DFT results

According to DFT (r2SCAN), orthorhombic Zn5Ag6Sc in Cmmm has an energy above hull of 70 meV/atom, a cohesive energy of 2.45 eV/atom, a states at Fermi level of 0.31 per eV per atom, an unenhanced Sommerfeld coefficient of 8.8 mJ/(mol K²) and a density of 8.70 g/cm³.
According to DFT (r2SCAN), cubic GaAuMg2 in Fm-3m has an energy above hull of 49 meV/atom, a cohesive energy of 2.78 eV/atom, a states at Fermi level of 0.31 per eV per atom, an unenhanced Sommerfeld coefficient of 2.92 mJ/(mol K²), a density of 7.32 g/cm³ and a formation energy with spin-orbit coupling of -0.364 eV/atom.
According to DFT (r2SCAN), orthorhombic IrRu2Cr in Pnma has an energy above hull of 99 meV/atom, a cohesive energy of 5.83 eV/atom, a states at Fermi level of 0.73 per eV per atom, an unenhanced Sommerfeld coefficient of 6.92 mJ/(mol K²), a density of 13.77 g/cm³ and a formation energy with spin-orbit coupling of -0.029 eV/atom.
At the DFT (r2SCAN) level, monoclinic Mo2SbSe2 in P21/m shows an energy above hull of 46 meV/atom, a cohesive energy of 4.19 eV/atom, a states at Fermi level of 0.42 per eV per atom, an unenhanced Sommerfeld coefficient of 4.95 mJ/(mol K²), a density of 7.72 g/cm³ and a formation energy with spin-orbit coupling of -0.414 eV/atom.
According to DFT (r2SCAN), MnCoPdGa in F-43m has an energy above hull of 16 meV/atom, a cohesive energy of 4.13 eV/atom, a states at Fermi level of 0.26 per eV per atom, an unenhanced Sommerfeld coefficient of 2.48 mJ/(mol K²) and a density of 9.08 g/cm³.
According to DFT (r2SCAN), trigonal Zn2Au4Mg2Ba3 in P-3m1 has an energy above hull of 49 meV/atom, a cohesive energy of 2.95 eV/atom, a states at Fermi level of 0.59 per eV per atom, an unenhanced Sommerfeld coefficient of 15.3 mJ/(mol K²), a density of 7.43 g/cm³ and a formation energy with spin-orbit coupling of -0.577 eV/atom.
According to r2SCAN+rVV10, monoclinic ScMnLa2Se6 in P21/c has an energy above hull of 38 meV/atom, a cohesive energy of 5.09 eV/atom, a states at Fermi level of 0.03 per eV per atom, an unenhanced Sommerfeld coefficient of 0.8 mJ/(mol K²) and a density of 5.73 g/cm³.
At the DFT (r2SCAN) level, monoclinic Ag2Ca6N in P21/c shows an energy above hull of 3 meV/atom, a cohesive energy of 3.01 eV/atom, a states at Fermi level of 0.47 per eV per atom, an unenhanced Sommerfeld coefficient of 9.99 mJ/(mol K²) and a density of 3.07 g/cm³.
According to DFT (r2SCAN), trigonal RuRhAcO6 in P312 has an energy above hull of 23 meV/atom, a cohesive energy of 5.39 eV/atom, a states at Fermi level of 0.15 per eV per atom, an unenhanced Sommerfeld coefficient of 3.06 mJ/(mol K²), a density of 6.97 g/cm³ and a formation energy with spin-orbit coupling of -1.805 eV/atom.
At the r2SCAN+rVV10 level, monoclinic La6Se5 in C2/m shows an energy above hull of 48 meV/atom, a cohesive energy of 5.55 eV/atom, a states at Fermi level of 0.61 per eV per atom, an unenhanced Sommerfeld coefficient of 15.7 mJ/(mol K²) and a density of 6.14 g/cm³.
At the DFT (r2SCAN) level, ZnIn5S8 in F-43m shows an energy above hull of 44 meV/atom, a cohesive energy of 3.40 eV/atom, a states at Fermi level of 0.20 per eV per atom, an unenhanced Sommerfeld coefficient of 6.7 mJ/(mol K²) and a density of 4.68 g/cm³.
At the DFT (r2SCAN) level, monoclinic AlPtY2 in P21/m shows an energy above hull of 57 meV/atom, a cohesive energy of 5.28 eV/atom, a states at Fermi level of 0.66 per eV per atom, an unenhanced Sommerfeld coefficient of 6.20 mJ/(mol K²), a density of 7.08 g/cm³ and a formation energy with spin-orbit coupling of -0.899 eV/atom.
According to DFT (r2SCAN), MgCuAl in Imma has an energy above hull of 9 meV/atom, a cohesive energy of 3.27 eV/atom, a states at Fermi level of 0.20 per eV per atom, an unenhanced Sommerfeld coefficient of 1.38 mJ/(mol K²) and a density of 4.09 g/cm³.
According to DFT (r2SCAN), monoclinic NiCr3N in P21/m has an energy above hull of 159 meV/atom, a cohesive energy of 4.17 eV/atom, a states at Fermi level of 0.56 per eV per atom, an unenhanced Sommerfeld coefficient of 6.65 mJ/(mol K²) and a density of 6.80 g/cm³.
According to r2SCAN+rVV10, Sr2Pd3AgBi4 in P-4m2 has an energy above hull of 26 meV/atom, a cohesive energy of 3.63 eV/atom, a states at Fermi level of 0.38 per eV per atom, an unenhanced Sommerfeld coefficient of 9.0 mJ/(mol K²), a density of 9.30 g/cm³ and a formation energy with spin-orbit coupling of -0.530 eV/atom.
According to DFT (r2SCAN), orthorhombic Al3PdSc in Pnma has an energy above hull of 86 meV/atom, a cohesive energy of 4.41 eV/atom, a states at Fermi level of 0.44 per eV per atom, an unenhanced Sommerfeld coefficient of 5.20 mJ/(mol K²) and a density of 4.39 g/cm³.
According to DFT (r2SCAN), TiFePtGa in F-43m has an energy above hull of 61 meV/atom, a cohesive energy of 5.09 eV/atom, a states at Fermi level of 0.33 per eV per atom, an unenhanced Sommerfeld coefficient of 3.12 mJ/(mol K²), a density of 10.93 g/cm³ and a formation energy with spin-orbit coupling of -0.616 eV/atom.
At the DFT (r2SCAN) level, BaMg6Ge2 in P4/mmm shows an energy above hull of 42 meV/atom, a cohesive energy of 2.52 eV/atom, a states at Fermi level of 0.25 per eV per atom, an unenhanced Sommerfeld coefficient of 5.40 mJ/(mol K²) and a density of 3.30 g/cm³.
According to DFT (r2SCAN), tetragonal Zn2Pd5La2 in P4/mmm has an energy above hull of 72 meV/atom, a cohesive energy of 4.20 eV/atom, a states at Fermi level of 0.44 per eV per atom, an unenhanced Sommerfeld coefficient of 9.45 mJ/(mol K²) and a density of 9.19 g/cm³.
At the r2SCAN+rVV10 level, orthorhombic HgEuCsSe3 in Cmcm shows an energy above hull of 22 meV/atom, a cohesive energy of 3.31 eV/atom, a states at Fermi level of 0.48 per eV per atom, an unenhanced Sommerfeld coefficient of 6.84 mJ/(mol K²), a density of 6.27 g/cm³ and a formation energy with spin-orbit coupling of -1.325 eV/atom.
According to DFT (r2SCAN), monoclinic Sc4AsTe2Se in P2/m has an energy above hull of 40 meV/atom, a cohesive energy of 4.80 eV/atom, a states at Fermi level of 0.49 per eV per atom, an unenhanced Sommerfeld coefficient of 9.20 mJ/(mol K²), a density of 5.34 g/cm³ and a formation energy with spin-orbit coupling of -1.534 eV/atom.
At the DFT (r2SCAN) level, orthorhombic Zn5Pd4Ru in Pmmm shows an energy above hull of 41 meV/atom, a cohesive energy of 3.46 eV/atom, a states at Fermi level of 0.29 per eV per atom, an unenhanced Sommerfeld coefficient of 6.9 mJ/(mol K²) and a density of 10.26 g/cm³.
According to DFT (r2SCAN), cubic In2SrBa in Fm-3m has an energy above hull of 46 meV/atom, a cohesive energy of 2.68 eV/atom, a states at Fermi level of 0.57 per eV per atom, an unenhanced Sommerfeld coefficient of 5.40 mJ/(mol K²) and a density of 5.22 g/cm³.
At the DFT (r2SCAN) level, orthorhombic CuPt3Sr4 in Pmm2 shows an energy above hull of 16 meV/atom, a cohesive energy of 4.23 eV/atom, a states at Fermi level of 0.28 per eV per atom, an unenhanced Sommerfeld coefficient of 5.28 mJ/(mol K²), a density of 7.76 g/cm³ and a formation energy with spin-orbit coupling of -0.670 eV/atom.